We ran r2SCAN on trigonal Rh3Y2La (space group P-3m1) and found that its elastic constant (C11) is 136 GPa, its elastic constant (C12) is 95.2 GPa, its elastic constant (C13) is 89.0 GPa, its elastic constant (C33) is 137 GPa, its elastic constant (C44) is 17.9 GPa and its elastic constant (C14) is 4.9 GPa.
We ran r2SCAN on LaPt3AuB (space group P6/mmm) and found that its elastic constant (C11) is 274 GPa, its elastic constant (C12) is 121 GPa, its elastic constant (C13) is 114 GPa, its elastic constant (C33) is 286 GPa and its elastic constant (C44) is 31.4 GPa.
We ran r2SCAN on monoclinic dicalcium silicate (space group C2/c) and found that its elastic constant (C44) is 30.5 GPa, its elastic constant (C55) is 60.8 GPa, its elastic constant (C66) is 57.9 GPa, its elastic constant (C15) is 2.7 GPa, its elastic constant (C25) is 0.6 GPa and its elastic constant (C35) is -18.4 GPa.
When Eu2O3 (space group C2/m) is calculated with r2SCAN, the elastic constant (C11) is 147 GPa, the elastic constant (C12) is 123 GPa, the elastic constant (C13) is 54.2 GPa, the elastic constant (C22) is 236 GPa, the elastic constant (C23) is 88.6 GPa and the elastic constant (C33) is 248 GPa.
When orthorhombic Be2Rb2Si2O7 (space group Pnn2) is calculated with r2SCAN, the elastic constant (C11) is 150 GPa, the elastic constant (C12) is 37.8 GPa, the elastic constant (C13) is 21.3 GPa, the elastic constant (C22) is 55.3 GPa, the elastic constant (C23) is 35.3 GPa and the elastic constant (C33) is 139 GPa.
When NbVO5 (space group Pnma) is calculated with r2SCAN, the elastic constant (C11) is 184 GPa, the elastic constant (C12) is 79.9 GPa, the elastic constant (C13) is 90.3 GPa, the elastic constant (C22) is 186 GPa, the elastic constant (C23) is 86.9 GPa and the elastic constant (C33) is 151 GPa.
When triclinic InVO5P (space group P-1) is calculated with r2SCAN+U, the elastic constant (C44) is 57.3 GPa, the elastic constant (C55) is 77.2 GPa, the elastic constant (C66) is 56.7 GPa, the elastic constant (C14) is 11.1 GPa, the elastic constant (C15) is -5.3 GPa and the elastic constant (C16) is -1.5 GPa.
We ran r2SCAN on orthorhombic SnAu2Sr2 (space group Immm) and found that its elastic constant (C11) is 89.0 GPa, its elastic constant (C12) is 48.1 GPa, its elastic constant (C13) is 38.3 GPa, its elastic constant (C22) is 72.7 GPa, its elastic constant (C23) is 32.1 GPa and its elastic constant (C33) is 81.7 GPa.